DFT results

formula & symmetry & functional & result \\
\hline
Ca₃Co₂Sn₇ & #65 & DFT (r2SCAN) & total DOS at the Fermi energy calculated with SOC 0.60 per eV per atom \\
TlMnGeCl6 & P312 & r2SCAN+U+rVV10 & E_above_hull 123 meV/atom; density 3.61 g/cm^3; SOC-corrected formation energy -1.122 eV atom⁻¹ \\